Rh2CrSn (I4/mmm); r2SCAN; magnetic moment per formula unit 0.00 μB
V7Ir9 (I4/mmm); PBE; total magnetic moment 1.65 μB per formula unit
K2BiRuO6 (R-3); r2SCAN; net magnetisation per formula unit 0.00 μ_B
ZrCrN2 (P-3m1); WC (remark: not the ground state); magnetic moment per formula unit 2.36 μB
Pb3Bi2Ge3O12 (P63/m); r2SCAN; net moment per formula unit 0.00 μB
half-Heusler LiMgSb (F-43m); r2SCAN; magnetic moment 0.00 μB per formula unit
FeCo2Sn (P4/mmm); PBEsol+SOC (remark: another spin order may be lower); net magnetic moment 5.20 μB per formula unit
SbCrO3 (R32, rhombohedral); PBE+U (remark: another spin order may be lower); net magnetisation per formula unit 3.0 μ_B
CaMnFeP2 (I-4m2, tetragonal); AM05; total spin moment per formula unit 0.37 μB
Cs2Cu7Se6 (C222, orthorhombic); r2SCAN; magnetic moment per formula unit 0.00 μB
Ca3LaTi4O12 (Pm, monoclinic); r2SCAN+U; magnetic moment per formula unit 1.0 μB
PmAg3Te3 (R-3, rhombohedral); r2SCAN+rVV10 (remark: 4f moments left out); net magnetic moment 0.00 μB per formula unit
NaVSe2 (R-3m, rhombohedral); r2SCAN+rVV10 (remark: the magnetic order is undecided); total magnetic moment 2.0 μB/formula unit
Ti10Bi3O5 (C2/m, monoclinic); r2SCAN; net magnetic moment 0.00 μB per formula unit
Ir2OsO6 (Pbcn, orthorhombic); r2SCAN; total spin moment per formula unit 0.00 μB
PuRu2Si2 (Fmmm, orthorhombic); LDA (remark: not the ground state); magnetic moment 0.00 μB/formula unit